DFT results

TlCs2Cl5 [I4mm, #107] / LDA / cell volume (16 atoms): 512.5 Å³
WTa3O8 [I4/mmm, #139] / GGA-PBEsol / cell volume (24 atoms): 240.5 Å³ / volume per atom: 10.02 Å³
MnNiS2O8 [P-3m1] / GGA-PBEsol / cell volume: 136.7 Å³ / number of formula units Z: 1
ordered Sn0.5Ge0.5Se2 [P-3m1, #164] / rev-vdW-DF2 / cell volume (6 atoms): 146.6 Å³ / volume per atom: 24.43 Å³
CoBaF4 [Cmc21, #36] / r²SCAN / cell volume (Z = 4): 355.8 Å³ / volume per atom: 14.83 Å³
Ba6NiAu [P-31c] / LDA / cell volume: 707.3 Å³ / number of formula units Z: 2
Cs2ThBr4Cl2 [C2/m] / r²SCAN+rVV10 / cell volume (18 atoms): 649.4 Å³
ZnAgBSe3 [Pna21, #33] / r²SCAN+rVV10 / cell volume: 967.2 Å³ / number of atoms in the cell: 48
MoTiGe [Pnma, #62] / PET-OMat-S (machine-learned potential) / cell volume: 191.7 Å³ / number of formula units Z: 4 / volume per atom: 15.97 Å³
Zn2SrN2 [P-3m1, #164] / r²SCAN / cell volume: 67.05 Å³ / number of formula units Z: 1
CuCa2O2I [R-3m, #166] / r²SCAN / cell volume (hexagonal axes): 373.5 Å³ / number of atoms in the cell: 18 / volume per atom: 20.75 Å³
SnCs2S2 [P21/c, #14] / r²SCAN+rVV10 / cell volume (Z = 4): 737.4 Å³